| compound | space group | functional | result |
|---|---|---|---|
| tetragonal ordered Cd0.5Zn0.5O | P-4m2, No. 115 | r²SCAN | mean Bader basin volume V_Bader of Cd 16.8 Å^3; mean Bader basin volume V_Bader of Zn 11.0 Å^3; mean Bader basin volume V_Bader of O 13.8 Å^3 |
| cubic Be13Ce | Fm-3c, No. 226 | r²SCAN | mean Bader basin volume V_Bader of Ce 19.2 Å^3; mean Bader basin volume V_Bader of Be 9.0 Å^3 |
| orthorhombic Mg2Y3Ca2 | Cmmm, No. 65 | r²SCAN | mean Bader basin volume V_Bader of Ca 26.4 Å^3; mean Bader basin volume V_Bader of Y 29.1 Å^3; mean Bader basin volume V_Bader of Mg 43.5 Å^3 |
| KBa4Bi3O | I4/mcm | r2SCAN+rVV10 | mean Bader basin volume V_Bader of K 23.2 Å^3; mean Bader basin volume V_Bader of Ba 31.0 Å^3; mean Bader basin volume V_Bader of Bi 56.9 Å^3; mean Bader basin volume V_Bader of O 19.4 Å^3 |